Computed values

| Compound | Symmetry | Method | Result |
|---|---|---|---|
| C16H19BrN2O | P-1, #2 | r²SCAN+rVV10 | d_NN(C–H) 1.08 Å; d_NN(C–O) 1.23 Å; d_NN(C–N) 1.35 Å; C–C nearest-neighbor distance 1.37 Å; d_NN(C–Br) 1.86 Å |
| Ir4NiMo5 | P4/mmm, #123 | r²SCAN | d_NN(Mo–Ni) 2.65 Å; Ir–Ir nearest-neighbor distance 2.73 Å; Mo–Mo nearest-neighbor distance 2.73 Å |
| CaSr2 | C2/m, #12 | r²SCAN | d_NN(Sr–Ca) 4.09 Å; Sr–Sr nearest-neighbor distance 4.09 Å |
| Al2CuPd9 | P4/mmm, #123 | r²SCAN | d_NN(Pd–Al) 2.71 Å; Pd–Pd nearest-neighbor distance 2.72 Å; d_NN(Pd–Cu) 2.73 Å |
| Pd3Ca2P | R-3m, #166 | r²SCAN | d_NN(Pd–P) 2.59 Å; d_NN(Ca–Pd) 2.98 Å |
| C9H13AgBr2N4S | P-1, #2 | r²SCAN+rVV10 | d_NN(C–H) 1.08 Å; d_NN(C–N) 1.33 Å; d_NN(C–S) 1.69 Å; d_NN(H–Br) 2.56 Å; d_NN(Ag–S) 2.59 Å; d_NN(Ag–Br) 2.68 Å |
| PuZrB4 | P6/mmm | r²SCAN | B–B nearest-neighbor distance 1.83 Å; d_NN(Zr–B) 2.54 Å; d_NN(Pu–B) 2.75 Å |
| YMgPt4Si2 | Amm2 | r²SCAN | d_NN(Pt–Si) 2.42 Å; d_NN(Mg–Si) 2.79 Å; d_NN(Y–Si) 2.86 Å |